Calculated properties

When tetragonal Pt2MnGa (space group P4/mmm) is calculated with r²SCAN, the E above hull is 21 meV/atom, the atomisation energy per atom is 5.07 eV/atom, the density of states at the Fermi level is 0.20 per eV per atom, the bare electronic specific heat coefficient γ is 1.92 mJ/(mol K²), the crystal density is 14.55 g/cc and the SOC-corrected formation energy is -0.685 eV/atom.
When Zr3Fe2Cu2P4 (space group P-3m1) is calculated with r²SCAN, the E above hull is 71 meV/atom, the atomisation energy per atom is 5.22 eV/atom, the density of states at the Fermi level is 0.37 per eV per atom, the bare electronic specific heat coefficient γ is 9.6 mJ/(mol K²) and the crystal density is 6.41 g/cc.
We ran r²SCAN on rhombohedral BiScS3 (space group R3c) and found that its constant-volume heat capacity at 50 K is 34.5 J/(mol K), its constant-volume heat capacity at 100 K is 73.5 J/(mol K), its constant-volume heat capacity at 200 K is 106.0 J/(mol K), its constant-volume heat capacity at 298 K is 115.5 J/(mol K), its constant-volume heat capacity at 600 K is 122.5 J/(mol K) and its constant-volume heat capacity at 1000 K is 124.0 J/(mol K).
When monoclinic Ti2VSe6 (space group C2/m) is calculated with PBEsol+DMFT, the Sommerfeld constant is 26.748 mJ/(mol K²).
When rhombohedral Sr2Rh3Al (space group R-3m) is calculated with PBEsol+DMFT, the Sommerfeld constant is 6.366 mJ/(mol K²).
When monoclinic La4Ni3PtSn2 (space group Cm) is calculated with PBEsol+DMFT, the Sommerfeld constant is 18.22 mJ/(mol K²).
We ran r²SCAN on tetragonal Sm4Si2O7S3 (space group I4_1/amd) and found that its constant-volume heat capacity at 50 K is 62 J/(mol K), its constant-volume heat capacity at 100 K is 150 J/(mol K), its constant-volume heat capacity at 200 K is 253 J/(mol K), its constant-volume heat capacity at 298 K is 304 J/(mol K), its constant-volume heat capacity at 600 K is 365 J/(mol K) and its constant-volume heat capacity at 1000 K is 386 J/(mol K).
We ran r²SCAN on orthorhombic InVO4 (space group Pnc2) and found that its entropy of lattice vibrations at 50 K is 6.0 J/(mol K), its entropy of lattice vibrations at 100 K is 25.2 J/(mol K), its entropy of lattice vibrations at 200 K is 69.6 J/(mol K), its entropy of lattice vibrations at 298 K is 109.2 J/(mol K), its entropy of lattice vibrations at 600 K is 196.8 J/(mol K) and its entropy of lattice vibrations at 1000 K is 268.8 J/(mol K).
When cubic NdPd3S4 (space group Pm-3n) is calculated with r²SCAN, the E above hull is 0.0 meV/atom, the density of states at the Fermi level is 0.43 per eV per atom, the bare electronic specific heat coefficient γ is 8.16 mJ/(mol K²) and the crystal density is 6.43 g/cc.
When monoclinic Ag3TeSe2 (space group C2/m) is calculated with r²SCAN+rVV10, the E above hull is 101 meV/atom, the atomisation energy per atom is 2.90 eV/atom, the density of states at the Fermi level is 0.31 per eV per atom, the bare electronic specific heat coefficient γ is 4.44 mJ/(mol K²), the crystal density is 6.91 g/cc and the SOC-corrected formation energy is 0.005 eV/atom.
We ran r²SCAN on cubic Ti3Ni (space group Pm-3n) and found that its E above hull is 31 meV/atom, its atomisation energy per atom is 4.86 eV/atom, its density of states at the Fermi level is 0.88 per eV per atom, its bare electronic specific heat coefficient γ is 8.28 mJ/(mol K²) and its crystal density is 5.62 g/cc.
We ran PBEsol+DMFT on CrIr2Rh (space group I-4m2) and found that its Sommerfeld constant is 24.448 mJ/(mol K²).
We ran r²SCAN on monoclinic CoPd2Al8 (space group C2/m) and found that its E above hull is 68 meV/atom, its atomisation energy per atom is 4.23 eV/atom, its density of states at the Fermi level is 0.26 per eV per atom, its bare electronic specific heat coefficient γ is 6.8 mJ/(mol K²) and its crystal density is 4.84 g/cc.
We ran a learned potential, quasi-harmonic to first order, at constant pressure, without any electrons' part, on a structure that the potential relaxed and DFT didn't on Zr4TaNbN6 (space group Pm) and found that its molar heat capacity Cp at 300 K using a machine-learning force field is 227 J/(mol K).
When orthorhombic Sr4Zn3Ga (space group Pmm2) is calculated with r²SCAN, the E above hull is 14 meV/atom, the atomisation energy per atom is 2.07 eV/atom, the density of states at the Fermi level is 0.70 per eV per atom, the bare electronic specific heat coefficient γ is 13.28 mJ/(mol K²) and the crystal density is 4.10 g/cc.
When tetragonal Ba2RhAu3In4 (space group P-4m2) is calculated with r²SCAN, the E above hull is 62 meV/atom, the atomisation energy per atom is 3.53 eV/atom, the density of states at the Fermi level is 0.54 per eV per atom, the bare electronic specific heat coefficient γ is 12.7 mJ/(mol K²), the crystal density is 9.24 g/cc and the SOC-corrected formation energy is -0.605 eV/atom.